DFT results

Cr₂PbTl₂O₈ (space group R-3m, no. 166) / r2SCAN+rVV10 / magnetic moment 0.00 μB/formula unit
PdBa₂H₄ (space group P2₁/m, no. 11) / r²SCAN / magnetic moment 0.00 μB/formula unit
AlZnSbTe (space group I2₁2₁2₁, no. 24) / r2SCAN+rVV10 / magnetic moment 0.00 μB/formula unit
Re₂CaBaO₆ (space group P4₂/nmc, no. 137) / HSE / magnetic moment 0.00 μB/formula unit
MoSc₁₆Bi₁₅S₄₈ (space group R3, no. 146) / r²SCAN (remark: the magnetic order is undecided) / magnetic moment 3.00 μB/formula unit
Fe6InSi (space group P4/mmm) / SOGGA11 (remark: another spin order may be lower) / magnetic moment 12.27 μB/formula unit
X1-Ho₂SiO₅ / r²SCAN (remark: 4f moments left out) / magnetic moment 0.00 μB/formula unit
Pd2IrO6 (space group P42/mnm) / GGA-PBEsol (remark: the magnetic order is undecided) / magnetic moment 0.00 μB/formula unit
BeZnB₂O₅ (space group P-1, no. 2) / r2SCAN+rVV10 / magnetic moment 0.00 μB/formula unit
VAsSiO (space group Pmma, no. 51) / SOGGA11 (remark: another spin order may be lower) / magnetic moment 1.30 μB/formula unit
LuBF₆ (space group Pnma, no. 62) / r²SCAN / magnetic moment 0.00 μB/formula unit
RbP₂N₃S (space group Pma2, no. 28) / r2SCAN+rVV10 / magnetic moment 0.00 μB/formula unit
LiBiCu2O4 (space group P4/mmm) / r2SCAN+rVV10 / magnetic moment 0.00 μB/formula unit
PbCuO2 (space group Imma) / r2SCAN+U / magnetic moment 0.00 μB/formula unit
Co₂Ce₂Ge₂C (space group C2/m, no. 12) / r²SCAN / magnetic moment 0.00 μB/formula unit
AgNaK₂F₆ (space group Fm-3m, no. 225) / r²SCAN / magnetic moment 0.00 μB/formula unit
ThLaB₂C₂ (space group P2/m, no. 10) / r²SCAN / magnetic moment 0.00 μB/formula unit
MnNb₂TiP₂ (space group Pmn2₁, no. 31) / GGA-PBE (remark: another spin order may be lower) / magnetic moment 2.0 μB/formula unit
TiGe₁₆Si₁₅S₄₈ (space group P1, no. 1) / r2SCAN+D4 / magnetic moment 0.00 μB/formula unit
Mo₄Nb₄Sr₃K₅O₂₄ (space group C2, no. 5) / r²SCAN (remark: the magnetic order is undecided) / magnetic moment 1.12 μB/formula unit
RuAu₂Se₃ (space group Pm, no. 6) / r2SCAN+rVV10 / magnetic moment 0.03 μB/formula unit
CoTaHfSi₂ (space group I-4m2, no. 119) / r²SCAN (remark: another spin order may be lower) / magnetic moment 1.98 μB/formula unit
Nb₅H₄ (space group I4/m, no. 87) / r²SCAN / magnetic moment 0.00 μB/formula unit
NaBiCl6 (space group R-3) / vdW-DF3-opt2 / magnetic moment 0.00 μB/formula unit
Sillén-type BaBiO2Br (space group Cmcm) / r2SCANh / magnetic moment 0.00 μB/formula unit
Hf₅NaS₈ (space group P2/m, no. 10) / r²SCAN / magnetic moment 0.00 μB/formula unit
Cr2Co4Ta2Si7 (space group I4/mmm) / GGA-PBE / magnetic moment 0.00 μB/formula unit
Y2Be2SiO7 (space group P-421m) / r²SCAN / magnetic moment 0.00 μB/formula unit
HfCrN2 (space group P4/mmm) / GGA-PBE (remark: another spin order may be lower) / magnetic moment 2.84 μB/formula unit
wurtzite CdTe (space group P63mc) / HSEsol / magnetic moment 0.00 μB/formula unit
LiSc(SeO4)2 (space group I-4) / r²SCAN / magnetic moment 0.00 μB/formula unit
orthorhombic ZnGeN2 (space group Pna21) / r²SCAN / magnetic moment 0.00 μB/formula unit